Simulation summary

At the DFT-r2SCAN level, cubic As3SSc4 [Pm-3m, #221] shows a phonon-limited resistivity at 300 K along the best direction in r2SCAN, with any correction for spin-orbit coupling of 19.27 μΩ cm.